Mg2Zn2SSe3 (space group P-421m) / MS-B86bl / unit cell volume 388.1 Å³ / number of formula units Z 2
CaCoNi3B (space group P6/mmm) / DFT (r2SCAN) / unit cell volume 150.2 Å³ / number of formula units Z 2